{"compound": "AlNi4Y", "space_group": "Cmmm, no. 65", "method": "r2SCAN", "remark": "doubtful: the differences between the cells may be largely numerical noise or rounding", "isotropically averaged Drude plasma energy [eV]": 3.907}
{"compound": "InTi3Si2", "space_group": "P4/mmm, no. 123", "method": "PBEsol", "isotropically averaged Drude plasma energy [eV]": 3.962, "in-plane Drude plasma frequency [eV]": 4.465, "free-carrier plasma energy in the c direction [eV]": 2.688, "direction-averaged ρλ [10⁻¹⁶ Ω m²]": 12.99, "resistivity–mean free path product in the basal plane [10⁻¹⁶ Ω m²]": 10.09, "ρλ figure of merit for c-axis transport [10⁻¹⁶ Ω m²]": 30.59}